First-principles data

r2SCAN+rVV10 predicts that Sn2SbAs in R3m has an average net Bader charge per Sn atom of 0.54 e, an average net Bader charge per Sb atom of -0.36 e and an average net Bader charge per As atom of -0.72 e.